First-principles data

compound, space group, method, result
triclinic Fe11 Mg1 O18, P1, r2SCAN+U shifted to the HSE06 gap, calculated onset above band gap 0.10 eV; onset of direct absorption at 10 per μm 1.06 eV; direct absorption at 589 nm 3.7 per μm; efficiency of an ideal solar cell 0.5 μm thick by direct absorption 27.4 %
monoclinic O12 Pu3 Rb2 Zr1, Cm, r2SCAN shifted to the HSE06 gap, calculated onset above band gap 0.17 eV; onset of direct absorption at 10 per μm 2.33 eV; direct absorption at 589 nm 0.00 per μm; efficiency of an ideal solar cell 0.5 μm thick by direct absorption 17.8 %
hexagonal Se2 Zr1, P-6m2, r2SCAN+rVV10 shifted to the HSE06 gap, calculated onset above band gap 1.17 eV; onset of direct absorption at 10 per μm 1.93 eV; direct absorption at 589 nm 16 per μm; efficiency of an ideal solar cell 0.5 μm thick by direct absorption 5.8 %
AgAsS2, C2/c, r2SCAN shifted to the HSE06 gap, calculated onset above band gap 0.12 eV; onset of direct absorption at 10 per μm 2.76 eV; direct absorption at 589 nm 0.00 per μm; efficiency of an ideal solar cell 0.5 μm thick by direct absorption 11.1 %
monoclinic K3 Pa1 Sn2 Te6, C2/m, r2SCAN+rVV10 shifted to the HSE06 gap, calculated onset above band gap 0.34 eV; onset of direct absorption at 10 per μm 2.14 eV; direct absorption at 589 nm 8.3 per μm; efficiency of an ideal solar cell 0.5 μm thick by direct absorption 20.7 %
monoclinic Bi2 Pu1 Rb3 S6, C2/m, r2SCAN+rVV10 shifted to the HSE06 gap, calculated onset above band gap 0.86 eV; onset of direct absorption at 10 per μm 4.28 eV; direct absorption at 589 nm 0.00 per μm; efficiency of an ideal solar cell 0.5 μm thick by direct absorption 1.6 %
monoclinic Cl4 F2 Rb2 W1, C2/m, r2SCAN+U+rVV10 shifted to the HSE06 gap, calculated onset above band gap 1.70 eV; direct absorption at 589 nm 0.00 per μm; efficiency of an ideal solar cell 0.5 μm thick by direct absorption 2.4 %
tetragonal Ba1 Bi1 In1 O6 Sr1, P4₂/nnm, r2SCAN shifted to the HSE06 gap, calculated onset above band gap 0.51 eV; onset of direct absorption at 10 per μm 2.75 eV; direct absorption at 589 nm 0.059 per μm; efficiency of an ideal solar cell 0.5 μm thick by direct absorption 13.6 %
monoclinic Am1 I6 Na3, C2, r2SCAN+rVV10 shifted to the HSE06 gap, calculated onset above band gap 0.09 eV; onset of direct absorption at 10 per μm 5.20 eV; direct absorption at 589 nm 0.90 per μm; efficiency of an ideal solar cell 0.5 μm thick by direct absorption 20.5 %
Rb3Ac2PuTe6, C2/m, r2SCAN+rVV10 shifted to the HSE06 gap, calculated onset above band gap 0.33 eV; onset of direct absorption at 10 per μm 3.61 eV; direct absorption at 589 nm 0.00 per μm; efficiency of an ideal solar cell 0.5 μm thick by direct absorption 9.4 %
monoclinic As4 Ge2 Sr3, P2₁/c, r2SCAN+rVV10 shifted to the HSE06 gap, calculated onset above band gap 0.27 eV; onset of direct absorption at 10 per μm 1.96 eV; direct absorption at 589 nm 16 per μm; efficiency of an ideal solar cell 0.5 μm thick by direct absorption 24.5 %
SrCaIn4O8, R3m, r2SCAN shifted to the HSE06 gap, calculated onset above band gap 0.38 eV; onset of direct absorption at 10 per μm 3.70 eV; direct absorption at 589 nm 0.00 per μm; efficiency of an ideal solar cell 0.5 μm thick by direct absorption 9.6 %
rhombohedral Ag5 Br8 Na3, R-3m, r2SCAN+rVV10 shifted to the HSE06 gap, calculated onset above band gap 1.72 eV; onset of direct absorption at 10 per μm 4.63 eV; direct absorption at 589 nm 0.00 per μm; efficiency of an ideal solar cell 0.5 μm thick by direct absorption 0.3 %
CdIn2Se4, I-42m, r2SCAN+rVV10 shifted to the HSE06 gap, calculated onset above band gap 0.05 eV; onset of direct absorption at 10 per μm 2.99 eV; direct absorption at 589 nm 4.0 per μm; efficiency of an ideal solar cell 0.5 μm thick by direct absorption 26.2 %
triclinic C₁₀H₁₆Cl₂N₄O₃, P-1, r2SCAN+rVV10 shifted to the HSE06 gap, calculated onset above band gap 0.01 eV; onset of direct absorption at 10 per μm 3.49 eV; direct absorption at 589 nm 0.00 per μm; efficiency of an ideal solar cell 0.5 μm thick by direct absorption 1.3 %
monoclinic Co1 Rh1 Sb2 Zr2, Pm, r2SCAN shifted to the HSE06 gap, calculated onset above band gap 0.75 eV; onset of direct absorption at 10 per μm 2.25 eV; direct absorption at 589 nm 2.6 per μm; efficiency of an ideal solar cell 0.5 μm thick by direct absorption 14.2 %